Calculated properties

r2SCAN + spin-orbit coupling run on ScAsS3 in Pnma, CB electrons (remark: The undoped crystal's own electrons and holes change the coefficient by 10 μV/K or more up to 10¹⁸ per cm³ at 900 K, and the second set's often at heavier doping and lower temperature too. Those values hang on the gap, and on giving electrons and holes the same relaxation time. r2SCAN usually makes a gap too narrow. HSE06 gives these bands a gap of 1.58 eV) finished: S (600 K, doping 1e+18 cm⁻³) = -648 uV/K, S (600 K, doping 1e+19 cm⁻³) = -449 uV/K, S (600 K, doping 1e+20 cm⁻³) = -249 uV/K, S (600 K, doping 1e+21 cm⁻³) = -37 uV/K
HSE06 + spin-orbit coupling run on Bi2Ca4O in I4/mmm, CB electrons finished: S (600 K, doping 1e+18 cm⁻³) = -434 uV/K, S (600 K, doping 1e+19 cm⁻³) = -244 uV/K, S (600 K, doping 1e+20 cm⁻³) = -105 uV/K